Computed values

DFT (r2SCAN) run on Sr₂Nb₂O₅ (P4/mmm, tetragonal) finished: volume of the conventional unit cell (18 atoms) = 256.9 Å³